DFT results

Ag2Mo2O7 (P-1), (010) surface, ending in 2 O over O, from the bulk band edges by r2SCAN => surface ionization energy 6.1 eV
Y2CoRhGa4 (Amm2) by r2SCAN => bulk elastic modulus 98 GPa
TlErSe2 (R-3m) by r2SCAN+rVV10 => vibrational free energy F<sub>vib</sub> at T = 50 K 17 meV/atom, vibrational free energy F<sub>vib</sub> at T = 100 K 9 meV/atom, vibrational free energy F<sub>vib</sub> at T = 200 K -22 meV/atom, vibrational free energy F<sub>vib</sub> at T = 298 K -64 meV/atom, vibrational free energy F<sub>vib</sub> at T = 600 K -240 meV/atom, vibrational free energy F<sub>vib</sub> at T = 1000 K -532 meV/atom
BaAl4GeSi2 (P4/mmm) by PBEsol => lowest Γ-point phonon frequency excluding acoustic modes (imaginary reported as negative) 71.25 1/cm
hexagonal Nb<sub>2</sub>AlC (0001)/cubic GeTe (111) by r2SCAN+rVV10 (remark: this method failed a lab check: work of separation) => ideal work of separation (W<sub>sep</sub>) 2.82 J m-2
BaLa<sub>2</sub>Mg<sub>2</sub>In<sub>2</sub> (R-3m, no. 166) by r2SCAN => colour parameter L* 81, a* -1, color parameter b* 1, CIELAB chroma 2
YHfGa<sub>6</sub> (P4/mmm, no. 123) by r2SCAN => bare Drude plasma energy 5.96 eV, ħω of the lowest plasmon 14.48 eV, localized surface plasmon resonance quality factor −ε<sub>1</sub>/ε<sub>2</sub> at 633 nm 0.22, fraction of incident sunlight absorbed by an opaque specimen 29 %, visible light transmission (VLT) through a 10 nm film 15 %, hyperbolic bandwidth 0.00 eV
VNO (P2<sub>1</sub>/c, no. 14) by PBEsol => E<sub>f</sub> -1.4 eV/atom